Simulation summary

1. hexagonal CsLuS2 (P6_3/mmc): r²SCAN and r²SCAN+rVV10 largest ω_LO among the polar modes 297 cm^-1
2. ZrSiS(001) (P4/nmm)/Ca4As2O(001) (I4/mmm) junction: r²SCAN+rVV10 shortest nearest-neighbor distance across the interface 2.78 Å, interface dipole Δ 1.29 eV
3. Sc3Al (P63/mmc): the RPA on the volume (on r²SCAN's orbitals) V_0 (RPA) 21.91 A^3/atom
4. trigonal Li2ZrP2 (P-3m1): WC E_f -1.0 eV per atom
5. SrLuAuS3 (Cmcm): MACE-MPA-0 (machine-learned potential) minimum optical phonon frequency ω_min at the Γ point (imaginary modes negative) 13.69 cm^-1
6. hexagonal dimanganese nitride (P6_3/mmc), +1.2% biaxial strain in the (0001) plane: MACE-MPA-0 (machine-learned potential) minimum optical phonon frequency ω_min at the Γ point (imaginary modes negative) 103.2 cm^-1
7. BaAuSb2 (Cmcm): r²SCAN+rVV10 reflectance dip wavelength 440 nm, R_min at the reflectivity dip 42 %
8. orthorhombic Y3Zn (Cmcm): DFT-r2SCAN E_f -0.2 eV per atom
9. cubic CuAlCr4Te8 (F-43m): r²SCAN+rVV10 Cu–Te nearest-neighbor distance 2.59 Å, Al–Te nearest-neighbor distance 2.62 Å, Cr–Te nearest-neighbor distance 2.71 Å
10. monoclinic NH4V(NH3)O(PO4) (P2_1): DFT-HSE06 computed smallest direct gap 4.24 eV
11. orthorhombic cesium periodate (Pnma): DFT-r2SCAN specific heat capacity at constant volume c_V (T = 298 K) 0.368 J/g·K
12. Y2O3 (Ia-3), Mg migration by the interstitial mechanism, bixbyite, charge +2: DFT-HSE06 migration barrier for 3D percolation 1.10 eV
13. UO2 (Fm-3m): r²SCAN0 E_f -4.2 eV per atom [expt.: formation enthalpy = -1085 kJ/mol, or -3.7484 eV/atom (uraninite, 298.15 K, combustion calorimetry)]
14. tetragonal Ti2Fe2Ir2SnAl (P-4m2), -2% uniaxial strain along [110]: HISS net magnetic moment μ 0.1 μ_B/atom
15. monoclinic zirconia, Ti_Zr-Sc_Zr pair: DFT-HSE06 (remark: shallow levels aren't counted) q_min (most negative stable charge) -2 e
16. orthorhombic Ti3V (Cmcm): DFT-r2SCAN volume per atom 17 A^3/atom
17. Sn(100) coating on La2O3(0001): r²SCAN+rVV10 (remark: this method failed a lab check: a work of adhesion's change between two substrates) work of separation 0.540 J m⁻², effective work of adhesion min(W_sep, 2γ_metal) 0.542 J m⁻², Young–Dupré contact angle 95.0 deg
18. tetragonal CsKOsO4 (I-4): DD-RSH-CAM computed minimum vertical band gap 5.720 eV
19. triclinic C16H36Cu2F12N6O4P2 (P-1): r²SCAN+rVV10 net magnetic moment μ 0.0 μ_B/atom
20. rhombohedral Li2HfTeO6 (R-3): DFT-r2SCAN volume per atom 11 A^3/atom
21. wurtzite InN (P63mc), O on N's site, in equilibrium with the phases into which the crystal would decompose: r²SCAN with HSE06 band edges (remark: further charges may be stable; Its formation energy is below zero at every Fermi level, so either the crystal takes up this defect in bulk, or a competing phase that would limit it isn't listed) E_form (E_F at midgap) -1.02 eV
22. Ca3NbO5 (P-1): DFT-r2SCAN E_f -3.1 eV per atom
23. orthorhombic Cs2Pd3Se4 (Fmmm), at 300 K: r²SCAN+rVV10 lattice heat conductivity 1.9 W/(m K), κ_L (isotopically pure) 2.0 W/(m K), κ_L at 100 nm grain size 1.6 W/(m K), phononic thermal diffusivity 1.4 mm²/s, constant-volume volumetric heat capacity ρc_v 1.41 MJ/(m³ K), heat-capacity-weighted mean anharmonic linewidth relative to frequency (%) 1.2
24. KSn2Br5 (I4/mcm): r²SCAN + spin-orbit coupling valence-band spin splitting 0.00 meV, valence-band spin-splitting constant 0.00 eV Å, conduction-band spin splitting 0.00 meV, conduction band spin splitting parameter α_c 0.00 eV Å